Crystal & Space group & Theory & Remark & Result & experiment \\
\hline
Sr$_2$AcCoO$_5$ & I4/mcm & r2SCAN+U & - & E above hull 35 meV/atom; density ρ 6.81 g/cc; DFT+SOC formation energy -2.736 eV atom⁻¹ & - \\
Ho(OH)S & P2$_1$/m & r2SCAN meta-GGA & 4f levels left out & E above hull 3 meV/atom; density ρ 5.85 g/cc & - \\
CsRbPdF$_4$ & Pmmm & r2SCAN meta-GGA & - & E above hull 2 meV/atom; cohesive energy 3.67 eV atom⁻¹; density ρ 4.19 g/cc & - \\
SrBi2Ta2O9 & Cmc21 & r2SCAN+rVV10 & - & E above hull 120 meV/atom; cohesive energy 6.06 eV atom⁻¹; density ρ 7.35 g/cc; DFT+SOC formation energy -2.482 eV atom⁻¹ & density 8.785 g/cm³ (orthorhombic layered perovskite, theoretical density from lattice constants) \\
La$_2$Cu$_2$O$_5$ & C2/c & r2SCAN+U & - & E above hull 27 meV/atom; density ρ 6.90 g/cc & - \\
Na$_3$AlSe$_3$ & P2$_1$/c & r2SCAN+rVV10 & - & E above hull 0.0 meV/atom; cohesive energy 3.45 eV atom⁻¹; density ρ 3.19 g/cc & - \\
Tl$_2$CrZr$_2$S$_6$ & C2/m & r2SCAN meta-GGA & - & E above hull 26 meV/atom; cohesive energy 4.64 eV atom⁻¹; density ρ 5.15 g/cc; DFT+SOC formation energy -1.268 eV atom⁻¹ & - \\
KBa$_2$P$_5$ & Cmc2$_1$ & r2SCAN+rVV10 & - & E above hull 7 meV/atom; cohesive energy 3.79 eV atom⁻¹; density ρ 3.61 g/cc & - \\
Na$_2$Cu$_2$TeSe & P$\bar{6}$m2 & r2SCAN meta-GGA & - & E above hull 47 meV/atom; cohesive energy 3.10 eV atom⁻¹; density ρ 4.79 g/cc; DFT+SOC formation energy -0.638 eV atom⁻¹ & - \\
K3Sc(IO3)6 & P-1 & r2SCAN meta-GGA & - & E above hull 0.0 meV/atom; cohesive energy 3.35 eV atom⁻¹; density ρ 4.31 g/cc; DFT+SOC formation energy -1.011 eV atom⁻¹ & - \\
C$_{16}$H$_{16}$N$_2$O$_2$S$_2$ & C2/c & r2SCAN+rVV10 & - & E above hull 189 meV/atom; cohesive energy 4.92 eV atom⁻¹; density ρ 1.45 g/cc & - \\
C$_9$H$_{14}$CdKN$_3$O$_{10}$ & P$\bar{1}$ & r2SCAN+rVV10 & - & E above hull 97 meV/atom; cohesive energy 4.67 eV atom⁻¹; density ρ 2.21 g/cc & - \\